Computed values

Crystal, Symmetry, Method, Result
Ta2V4O9, "P3c1, #158", r2SCAN+U, unit cell volume (Z = 2) 333.9 Å³
YMgAlGe2, P3m1, r2SCAN meta-GGA, unit cell volume 108.8 Å³; number of atoms in the cell 5